r2SCAN+D3(BJ) gives trigonal indium monotelluride (space group P-3m1) a volume of the unit cell (4 atoms) of 143.7 Å³.
PBE gives hexagonal W2Ni3Si (space group P63/mmc) a volume of the unit cell of 147.5 Å³ and a number of atoms in the cell of 12.
r2SCAN gives gamma-zirconium monohydride (space group P42/mmc) a volume of the unit cell of 52.40 Å³ and a number of formula units Z of 2.
r2SCAN predicts that orthorhombic MgNbB4 (space group Immm) has a volume of the unit cell of 111.1 Å³ and a number of atoms in the cell of 12.
Stillinger-Weber (force field) predicts that monoclinic ordered Cd0.4Hg0.6Se0.4Te0.2S0.4 (space group Pm) has a volume of the unit cell (20 atoms) of 555.9 Å³.
PBE gives trigonal ordered Sc0.5Al1.5BN3 (space group P3m1) a volume of the unit cell (12 atoms) of 117.0 Å³ and a volume per atom of 9.749 Å³.
HSE06 gives trigonal MgTiW3N6 (space group P-31m) a volume of the unit cell (Z = 2) of 224.2 Å³ and a volume per atom of 10.19 Å³.
r2SCAN gives monoclinic ordered Pb2CdS1.5Se1.5 (space group C2/m) a volume of the unit cell of 621.6 Å³ and a number of atoms in the cell of 24.
r2SCAN predicts that cubic zinc selenide has a volume of the unit cell of 181.8 Å³, a number of atoms in the cell of 8 and a volume per atom of 22.73 Å³.
PBEsol predicts that monoclinic Ca2AgO3 (space group C2/m) has a volume of the unit cell of 159.4 Å³ and a number of atoms in the cell of 12.
PBEsol predicts that triclinic Ta2Ga3 (space group P-1) (remark: doubtful: it relaxed to a cell whose proportions differ from the given one's by over 8%) has a volume of the unit cell (5 atoms) of 81.02 Å³.
r2SCAN gives tetragonal Ca2Y5As5 (space group I4/mmm) a volume of the unit cell of 678.5 Å³ and a number of formula units Z of 2.
r2SCAN predicts that triclinic MnAl7Ru8O32 (space group P-1) has a volume of the unit cell of 470.4 Å³ and a number of atoms in the cell of 48.
r2SCAN gives cubic Ti3PbB (space group Pm-3m) a volume of the unit cell (5 atoms) of 81.50 Å³.
vdW-DF2 gives orthorhombic ScSI (space group Pmmn) a volume of the unit cell of 192.8 Å³ and a number of atoms in the cell of 6.
MACE-MPA-0+D3(BJ) (machine-learned potential) predicts that orthorhombic GaAl2B2As5 (space group Imm2) has a volume of the unit cell of 374.4 Å³ and a number of formula units Z of 2.
r2SCAN predicts that Au2As2P (space group C2/m) has a volume of the unit cell of 433.4 Å³ and a number of formula units Z of 4.
PBE gives Ta3VO10 (space group Amm2) a volume of the unit cell (Z = 2) of 470.1 Å³ and a volume per atom of 16.79 Å³.
r2SCAN+U predicts that As2O5 (space group C2/c) has a volume of the unit cell (28 atoms) of 318.6 Å³.
optB86b-vdW predicts that ThCr2Si2-type BaPd2As2 (space group I4/mmm) has a volume of the unit cell (10 atoms) of 210.7 Å³ and a volume per atom of 21.07 Å³.
PET-OMat-S (machine-learned potential) predicts that NiRu3 (space group Pm-3m) has a volume of the unit cell of 52.51 Å³, a number of formula units Z of 1 and a volume per atom of 13.13 Å³.
SCAN+rVV10 predicts that orthorhombic MgCdHg2S4 (space group Pmm2) has a volume of the unit cell of 196.1 Å³ and a number of formula units Z of 1.
PBEsol predicts that SrBiI (space group P4/nmm) has a volume of the unit cell (6 atoms) of 205.3 Å³ and a volume per atom of 34.22 Å³.
optPBE-vdW predicts that tetragonal AgIr7 (space group P4/mmm) has a volume of the unit cell of 121.0 Å³ and a number of formula units Z of 1.
r2SCAN+rVV10 gives triclinic C10H24Ga2I6P2 (space group P-1) a volume of the unit cell of 640.6 Å³ and a number of atoms in the cell of 44.
MACE-MPA-0 (machine-learned potential) gives Rb4Cl3Br (space group Pmmm) a volume of the unit cell (8 atoms) of 265.1 Å³ and a volume per atom of 33.13 Å³.
HSE06 predicts that cubic WSi (space group P213) has a volume of the unit cell of 114.1 Å³ and a number of atoms in the cell of 8.
SevenNet-l3i5+D3(BJ) (machine-learned potential) predicts that trigonal ScCu2AlO4 (space group P-3m1) has a volume of the unit cell (Z = 1) of 90.54 Å³.
PBEsol gives monoclinic KZnSbBr2Cl4 (space group C2) a volume of the unit cell of 544.6 Å³ and a number of atoms in the cell of 18.
r2SCAN gives orthorhombic AgCuO2 (space group Pmmm) a volume of the unit cell (Z = 1) of 51.12 Å³.
r2SCAN+U gives Na2MoF6 (space group P42/mnm) a volume of the unit cell of 253.4 Å³, a number of formula units Z of 2 and a volume per atom of 14.08 Å³.
PBEsol predicts that GaAlNSb (space group Pmc21) has a volume of the unit cell of 145.6 Å³ and a number of atoms in the cell of 8.